Simulation summary

Compound & Symmetry & Method & Result \\
\hline
C28H26Mn2N4O10 & P-1 & r2SCAN+rVV10 & average Bader volume of N 13.7 Å3; average Bader volume of H 5.4 Å3; average Bader volume of Mn 11.4 Å3; average Bader volume of C 9.3 Å3; average Bader volume of O 16.7 Å3 \\
trigonal Tl$_2$ZrF$_6$ & P$\bar{3}$m1 & PBEsol & atomic volume 17.1 Å³ per atom \\
triclinic Sr$_{11}$Ru$_{10}$O$_{33}$ & P$\bar{1}$ & r2SCAN & elastic stiffness constant C$_{45}$ 3.3 GPa; elastic stiffness constant C$_{46}$ 2.6 GPa; elastic stiffness constant C$_{56}$ 2.0 GPa \\
orthorhombic SrSnSe$_3$ & Pnma & r2SCAN+rVV10 & ΔE$_{hull}$ 2 meV per atom; cohesive energy 3.92 eV atom⁻¹; theoretical density 5.70 g/cm3; E$_{form}$ (SOC) -1.216 eV atom⁻¹ \\